DFT results

At the r²SCAN level, BiCs4La3S8 in R-3m, rhombohedral shows a r2SCAN band gap without spin-orbit coupling of 2.69 eV.